Calculated properties

Task: estimate the r2SCAN meta-GGA result for V7RbO16 (P1) (remark: the magnetic order is undecided).
Answer: net moment m per formula unit 0.00 Bohr magnetons

Task: estimate the r2SCAN meta-GGA result for MnRbBr3 (P6_3/mmc).
Answer: magnetic moment 0.00 μB/formula unit

Task: estimate the LDA (VWN) result for KTiH3 (Pm-3m) (remark: not the ground state).
Answer: net moment m per formula unit 0.00 Bohr magnetons

Q: What does r²SCAN+U give for PtCoLi4O6 (C2)?
A: The total spin moment is 1.00 μB per formula unit.

Task: estimate the r²SCAN+rVV10 result for Ti2CaSrO6 (Cmcm).
Answer: net moment m per formula unit 0.00 Bohr magnetons

Q: What does r2SCAN meta-GGA give for Ga3Fe3Mn2 (Pmmm)?
A: The net magnetic moment is 13.49 μB/formula unit.

Task: estimate the r2SCAN meta-GGA result for TaHf2C3 (C2/m).
Answer: magnetic moment 0.00 μB per formula unit

Task: estimate the r2SCAN meta-GGA result for Zn4NiCa5 (P-1).
Answer: total spin moment 0.00 μB/formula unit

Q: What does PBE+U give for Bi2Ni2Eu (P4/nmm)?
A: The net moment per formula unit is 0.00 μB.

Task: estimate the r²SCAN+rVV10 result for BaB3N3F2 (P321).
Answer: total magnetic moment 0.00 μB/formula unit

Task: estimate the r²SCAN+rVV10 result for WSr3N4 (P-42_1c).
Answer: net moment m per formula unit 0.00 Bohr magnetons

Task: estimate the DFT (PBE) result for Ni3Fe5Hf4 (P6_3/mmc) (remark: another spin order may be lower).
Answer: net magnetic moment 7.15 μB/formula unit